Calculated properties

According to r2SCAN, CuGe4P3 in Amm2 has a net magnetic moment per formula unit of 0.00 μB.
At the rVV10 level, WV<sub>3</sub>S<sub>6</sub>Te<sub>2</sub> in P3m1 (remark: another spin order may be lower) shows a net magnetic moment per formula unit of 2.49 μB.
According to r2SCAN, Rb<sub>2</sub>Zn<sub>2</sub>O<sub>3</sub> in Pbam has a net magnetic moment per formula unit of 0.00 μB.
According to r2SCAN, Cu2MgSiTeSe3 in Cm has a net magnetic moment per formula unit of 0.00 μB.